Simulation summary

r²SCAN+rVV10 predicts that Y3RhTe in P21/m has an electrons per atom (filled shells, Te 5p) of 4.6 and a band centre from the Fermi level (filled shells, Te 5p) of -3.79 eV.
r²SCAN+U predicts that BaTi3(BO3)4 in C2 has an electrons per atom (filled shells, Ba 5p) of 5.9, a band centre from the valence band top (filled shells, Ba 5p) of -12.36 eV, an electrons per atom (filled shells, Ti 3d) of 2.0, a band centre from the valence band top (filled shells, Ti 3d) of -4.24 eV, an electrons per atom (filled shells, B 2p) of 1.0 and a band centre from the valence band top (filled shells, B 2p) of -6.95 eV.